DFT results

| Compound | Symmetry | Theory | Result |
|---|---|---|---|
| Ba5(S3)(HF2)2F6 | P1 | r2SCAN+rVV10 | cell volume (Z = 1) 378.8 Å³ |
| YIrB | P21/c, No. 14 | r²SCAN | cell volume 596.5 Å³; number of formula units Z 12 |
| NaGaP | C2/m, No. 12 | r2SCAN+rVV10 | cell volume 252.8 Å³; number of atoms in the cell 12; volume per atom 21.07 Å³ |
| K4OBrI | I4mm | SevenNet-l3i5 (machine-learned potential) | cell volume (14 atoms) 481.6 Å³ |
| Cu3RhAl4 | Im-3m, No. 229 | HSE06 | cell volume 210.6 Å³; number of formula units Z 2; volume per atom 13.16 Å³ |
| AsF4 | P1, No. 1 | PET-MAD-S 1.6+D3(BJ) (machine-learned potential) | cell volume 140.2 Å³; number of atoms in the cell 10 |
| In8TeS3Se4 | P3m1, No. 156 | MACE-MPA-0+D3(BJ) (machine-learned potential) | cell volume 474.6 Å³; number of atoms in the cell 16; volume per atom 29.66 Å³ |
| Sr3Ta2O8 | R-3m, No. 166 | HSE06 | cell volume (hexagonal axes, 39 atoms) 619.3 Å³ |